DFT-r2SCAN run on AuLi (I41/amd) finished: unit cell volume = 123.7 Å³, number of atoms in the cell = 8, volume per atom = 15.47 Å³
DFT-r2SCAN run on AgNbS4 (#1) finished: volume of the conventional unit cell (Z = 2) = 279.5 Å³
TM run on SrCaPt3Zn (#160) (remark: doubtful: the cell isn't fully relaxed) finished: conventional cell volume (hexagonal axes) = 339.1 Å³, number of formula units Z = 3
DFT-r2SCAN run on SrCoIn6 (#123) finished: conventional cell volume (8 atoms) = 200.1 Å³, volume per atom = 25.01 Å³
r2SCAN+rVV10 run on SiTeI (C2/m) finished: cell volume (Z = 4) = 423.9 Å³
DFT-r2SCAN run on Pd3Co (#15) finished: cell volume V = 228.8 Å³, number of formula units Z = 4, volume per atom = 14.30 Å³
r2SCAN-L run on GaPSSe3 (#1) finished: volume of the unit cell = 154.3 Å³, number of formula units Z = 1, volume per atom = 25.72 Å³
GFN1-xTB (tight binding) run on Al2GaP3 (#146) finished: volume of the unit cell (hexagonal axes) = 782.9 Å³, number of atoms in the cell = 36
DFT-r2SCAN run on WS3 (#191) finished: volume of the conventional unit cell (12 atoms) = 331.2 Å³, volume per atom = 27.60 Å³
optB86b-vdW+U run on LaAuGe (P-6m2) finished: cell volume V (Z = 1) = 71.43 Å³, volume per atom = 23.81 Å³
DFT-r2SCAN run on 6H-SiC (P63mc) finished: cell volume = 124.0 Å³, number of formula units Z = 6
DFT-HSE06 run on La6As2PSb3 (#12) finished: unit-cell volume (24 atoms) = 761.8 Å³, volume per atom = 31.74 Å³
DFT-r2SCAN run on Mg3BN3 (#185) finished: unit cell volume (Z = 6) = 519.5 Å³
DFT-PBEsol run on Ca2VO4 (#139) finished: cell volume V (14 atoms) = 163.2 Å³
PBE+D3(BJ) run on CaLuNH2 (#187) finished: unit cell volume = 99.26 Å³, number of formula units Z = 1
DFT-r2SCAN run on TiAg3 (#129) finished: unit cell volume = 137.7 Å³, number of formula units Z = 2